## hexagonal ScIr3B2 (scandium iridium boride) (space group P6/mmm, #191), (11-21) surface, outermost layer half a layer of Ir, subsurface ScIr2B2
DFT-r2SCAN results
vacuum work function: 4.95 eV

## monoclinic MgZn3O4 (magnesium zinc oxide) (space group Cm, #8)
DFT-r2SCAN results
explicit (electron-phonon) part of the temperature derivative of the energy gap at 300 K: -0.42 meV/K
electron-phonon zero-point renormalization of the band gap (fixed lattice): -283 meV
phonon-induced band gap shift at 300 K (fixed lattice, including zero-point motion): -356 meV